Calculated properties

| Crystal | Space group | Method | Result |
|---|---|---|---|
| Hf2MnAl3 | R-3m | DFT (r2SCAN) | states at Fermi level with spin-orbit coupling 0.67 per eV per atom; cohesive energy with spin-orbit coupling 4.82 eV/atom |
| Y2MgSb4 | P-4m2 | r2SCAN+rVV10 | states at Fermi level with spin-orbit coupling 0.25 per eV per atom |
| Ti5Nb2Au | I4/mmm | DFT (r2SCAN) | states at Fermi level with spin-orbit coupling 1.10 per eV per atom |
| Ca2Au2SbP | P3m1 | DFT (r2SCAN) | states at Fermi level with spin-orbit coupling 0.07 per eV per atom |
| LaCuAu4Al2 | R-3m | DFT (r2SCAN) | states at Fermi level with spin-orbit coupling 0.35 per eV per atom |
| PtAg5 | P-62m | DFT (r2SCAN) | states at Fermi level with spin-orbit coupling 0.29 per eV per atom |
| CaInSb | I4/mmm | r2SCAN+rVV10 | states at Fermi level with spin-orbit coupling 0.65 per eV per atom |
| BaSrAuSi3 | Fmmm | DFT (r2SCAN) | states at Fermi level with spin-orbit coupling 0.17 per eV per atom |
| La2Ni4BiAs3 | P-4m2 | DFT (r2SCAN) | states at Fermi level with spin-orbit coupling 0.49 per eV per atom |
| Mn2PdPt5 | Pbam | DFT (r2SCAN) | states at Fermi level with spin-orbit coupling 0.78 per eV per atom |
| Mg2PtZn6 | P-3m1 | DFT (r2SCAN) | states at Fermi level with spin-orbit coupling 0.32 per eV per atom; cohesive energy with spin-orbit coupling 2.18 eV/atom |
| Ca4Zn3Sn | R-3m | DFT (r2SCAN) | states at Fermi level with spin-orbit coupling 0.61 per eV per atom |